Computed values

1. TmCoGe2 (space group Cmcm): r²SCAN unit-cell volume (Z = 4) 272.5 Å³
2. HfZrGe2O8 (space group Cm): r2SCAN+D3(BJ)-ATM unit-cell volume (24 atoms) 301.8 Å³
3. Ta$_{3}$C$_{2}$Si (space group #194): HSE unit-cell volume (Z = 2) 152.4 Å³, volume per atom 12.70 Å³
4. InVO$_{4}$ (space group #141): GGA-PBEsol unit-cell volume (Z = 4) 293.7 Å³
5. ReRh$_{2}$ (space group #71): HISS unit-cell volume (Z = 2) 81.26 Å³, volume per atom 13.54 Å³
6. Cs (space group #225): BLYP unit-cell volume (4 atoms) 500.2 Å³
7. MgCu$_{2}$As$_{2}$ (space group #164): r2SCAN+rVV10 unit-cell volume 85.75 Å³, number of formula units Z 1, volume per atom 17.15 Å³
8. Si$_{3}$Ge$_{2}$Sn (space group #8): GGA-PBE unit-cell volume (24 atoms) 572.0 Å³
9. LaMoBO6 (space group P21): r²SCAN unit-cell volume (54 atoms) 694.4 Å³
10. Sn (space group #194): r²SCAN unit-cell volume 282.7 Å³, number of atoms in the cell 8
11. InAl$_{2}$As$_{2}$P (space group #156): r²SCAN unit-cell volume 142.8 Å³, number of atoms in the cell 6
12. boehmite (AlO(OH)) (space group #36): r2SCAN+rVV10 unit-cell volume 126.7 Å³, number of atoms in the cell 16
13. In$_{5}$AlP$_{5}$Bi (space group #156): GFN1-xTB (tight binding) unit-cell volume (12 atoms) 331.7 Å³, volume per atom 27.64 Å³
14. Sb$_{2}$S$_{2}$Te (space group #8): r2SCAN+D4 unit-cell volume 269.6 Å³, number of formula units Z 2
15. Zr$_{7}$N$_{9}$ (space group #12): r²SCAN unit-cell volume (Z = 2) 392.3 Å³
16. ordered Hg$_{0.6}$Zn$_{0.4}$Se (space group #160): LDA unit-cell volume (hexagonal axes, 30 atoms) 766.0 Å³, volume per atom 25.53 Å³